First-principles data

Mg2SnGeN4 in Pmn21, #31 by HSE06 with spin-orbit coupling, on the junction's k-mesh => calculated band gap of the junction's crystal, with spin-orbit coupling 2.73 eV